Calculated properties

r²SCAN+rVV10 predicts that Cs2CoS2 (Ibam) has a largest spin moment within a sphere of 2.27 μB. r²SCAN+rVV10 predicts that the (110) surface plane of Ba3TiS5 (I4/mcm) (outermost layer a half-occupied layer of Ba2S2, subsurface Ba, from the bulk band edges) has a surface electron affinity of 2.94 eV. r²SCAN, of the electrons alone, at long wavelengths predicts that K2LiTaSe2S2 (Fmm2) has a birefringence of 0.118 and a refractive index of 2.092. r2SCAN predicts that Mn2VAl (Fm-3m) has a bulk modulus of 107 GPa. r2SCAN predicts that Fe4CoB3 (Fmm2) has a bulk modulus of 228 GPa. r2SCAN predicts that SrLaMg4 (F-43m) has a reflectance (450 nm) of 44 %, a reflectance (550 nm) of 66 %, a reflectance (633 nm) of 76 % and a reflectance (650 nm) of 75 %. r²SCAN+rVV10 gives C16H20N6O8Zn (P-1) a field gradient Vzz (Zn) of -4.12 ×10²¹ V/m², a field gradient's asymmetry (Zn) of 0.49, a quadrupole coupling size (Zn) of 12.2 MHz and a highest NQR line (Zn) of 3.50 MHz. r²SCAN+rVV10 gives CsRbAgCl3 (P2_1/m) an electron mass (along b) of 0.50 m_e, an electron mass (along c) of 0.73 m_e and an electron mass (normal to the bc plane) of 1.6 m_e. r2SCAN predicts that LaY15O24 (C2) has an electronic permittivity of 3.77, an ionic permittivity of 9.33, a refractive index of 1.94, a birefringence of 0.003, a reflectance below the gap of 0.103 and an electronic polarisability of 69.4 Å³ per formula unit. r²SCAN+rVV10 with HSE06 band edges gives F-43m ScPdSb(100) on Pa-3 MgSe2(100) a valence offset (film less substrate) of 1.91 eV and a conduction offset (film less substrate) of -0.35 eV. r²SCAN+rVV10 with HSE06 band edges predicts that Al on Mg's site in Mg2HgCdSe4 (I-42m) has a transition level above valence band (+1/0) of 1.96 eV and a transition level below conduction band (+1/0) of 0.02 eV. r2SCAN predicts that SnSb2Se5 (P1) has a powder d of 26.2 pm/V, a largest d with pump and harmonic polarised alike of 45.8 pm/V and a Miller ratio of 0.125 pm/V. r²SCAN+rVV10 predicts that NbAt4 (C2/m) has a nearest neighbours (Nb–At) of 2.82 Å. r2SCAN gives AuZn2 (Cmcm) a plasma frequency of 8.17 eV, a rms Fermi velocity of 12.5 ×10⁵ m/s, a resistivity times mean free path of 9.63 ×10⁻¹⁶ Ω m², a lowest plasma frequency of 7.45 eV, a highest plasma frequency of 8.53 eV and a resistivity times mean free path along best axis of 8.90 ×10⁻¹⁶ Ω m². r2SCAN gives ScFe2CoC (P4/mmm) a formation energy of -0.06 eV/atom. PBEsol gives FeAlO4 (P2_1/c) (remark: not the ground state; without LO-TO splitting) a highest zone-center phonon of 770 cm-1. r2SCAN gives Sc2ZrAl (I4/mmm) a colour CIELAB (L*) of 81, a colour CIELAB (a*) of -8, a colour CIELAB (b*) of 8 and a colour CIELAB (C*) of 11. r2SCAN gives Cs2In4O7 (P-31m) a hole mass (in the ab plane) of 2.8 m_e and a hole mass (along c) of 1.2 m_e. MACE-MPA-0 (machine-learned potential) predicts that super-Cmcm InSb (uniaxial strain ε = -1.2% along [001]) (remark: doubtful: it relaxed to a cell whose proportions differ from the given one's by over 8%) has a lowest optical phonon at the zone centre (negative if imaginary) of 16.19 cm⁻¹. r²SCAN, against HSE06's band edges predicts that substitutional magnesium on the yttrium site in LaYO2(O2) (Cm) has a defect's acceptor level, above the valence-band top of 1.69 eV and a defect's deepest level, from the nearer band edge of 1.69 eV. r2SCAN predicts that Sr2Pt4AlGe3 (P-4m2) has a permittivity at 633 nm (ε1) of -8.3 and a permittivity at 633 nm (ε2) of 12. r2SCAN predicts that fluoborite (Mg3(BO3)F3) has a mean on site force constant (Mg) of 195 N/m, a mean on site force constant (B) of 628 N/m, a mean on site force constant (O) of 338 N/m and a mean on site force constant (F) of 134 N/m. r2SCAN gives La2Ni4AlSi3 (P-4m2) a resistivity times mean free path along worst axis of 36.1 ×10⁻¹⁶ Ω m². PET-MAD-S 1.6 (machine-learned potential) predicts that Ta2NbIr3Ga3 (Amm2) has a formation energy of -0.60 eV/atom. r²SCAN + spin-orbit coupling predicts that CB electrons in AgCuZnSiTe4 (I-4) (remark: The undoped crystal's own electrons and holes change the coefficient by 10 μV/K or more up to 10¹⁸ per cm³ at 600 K and up to 10¹⁹ at 900 K, and the second set's often at heavier doping and lower temperature too. Those values hang on the gap, and on giving electrons and holes the same relaxation time. r2SCAN usually makes a gap too narrow. HSE06 gives these bands a gap of 0.79 eV) has a highest power factor over relaxation time (300 K) of 5.1 ×10¹⁰ W/(m K² s), a highest power factor over relaxation time (600 K) of 16 ×10¹⁰ W/(m K² s) and a highest power factor over relaxation time (900 K) of 29 ×10¹⁰ W/(m K² s). r2SCAN gives FePdPt6 (P4/mmm) a magnetic moment of 0.68 μB/atom. r2SCAN gives CdBeO2 (Pna2_1) a refractive indices for light polarised (along a) of 2.000, a refractive indices for light polarised (along b) of 2.053 and a refractive indices for light polarised (along c) of 2.058. GW (G0W0@r²SCAN) gives Cs2AsP2 (C2/m) a theoretical band gap of 1.92 eV. HSE06 + spin-orbit coupling predicts that CaZnSbF (P4/nmm) has a undoped conductivity over relaxation time (600 K) of 0.0047 ×10¹⁸ per Ω m s and a undoped conductivity over relaxation time (900 K) of 0.10 ×10¹⁸ per Ω m s. r2SCAN predicts that CoBiAs (P2_1/c) has a mean Bader basin volume (Co) of 12.4 Å³, a mean Bader basin volume (Bi) of 24.2 Å³ and a mean Bader basin volume (As) of 19.9 Å³. HSE06 + spin-orbit coupling predicts that BaCaTe2 (R-3m) has a undoped carriers of each sign (900 K) of 5e+14 per cm³. r2SCAN gives MgCu3Zn9 (C2/m) a states at the Fermi level per eV per atom of its element (Cu 3d) of 0.068 and a states at the Fermi level per eV per atom of its element (Zn 3d) of 0.006.